DFT results

crystal & symmetry & system & functional & average DOS within approximately ±0.4 eV of the Fermi level [states/eV per atom] \\
\hline
MgSc$_2$In & Fm$\bar{3}$m, cubic & substitutional Ca impurity at the Mg site (CaMg), sublattice concentration 1/8 & SG4 & 0.889 \\